Simulation summary

Calculations on Sn7Ir5 in I4mm (at 300 K) with DFT (r2SCAN) yield an upper cut-off frequency enclosing 50% of the integrated spectral thermal conductivity κ(ω) for 100 nm grains of 50 cm-1 and an upper cut-off frequency enclosing 90% of the integrated spectral thermal conductivity κ(ω) for 100 nm grains of 110 cm-1.
Calculations on AgPN2 in I-42d (at 600 K) with DFT (r2SCAN) yield an upper cut-off frequency enclosing 50% of the integrated spectral thermal conductivity κ(ω) for 100 nm grains of 227 cm-1 and an upper cut-off frequency enclosing 90% of the integrated spectral thermal conductivity κ(ω) for 100 nm grains of 469 cm-1.
With DFT (r2SCAN), we obtain for barium metaphosphate (BaP2O6) in P212121 (at 600 K) an upper cut-off frequency enclosing 50% of the integrated spectral thermal conductivity κ(ω) for 100 nm grains of 100 cm-1 and an upper cut-off frequency enclosing 90% of the integrated spectral thermal conductivity κ(ω) for 100 nm grains of 875 cm-1.
Calculations on La2MgPtO6 in P21/c (at 600 K) with DFT (r2SCAN) yield an upper cut-off frequency enclosing 50% of the integrated spectral thermal conductivity κ(ω) for 100 nm grains of 62 cm-1 and an upper cut-off frequency enclosing 90% of the integrated spectral thermal conductivity κ(ω) for 100 nm grains of 217 cm-1.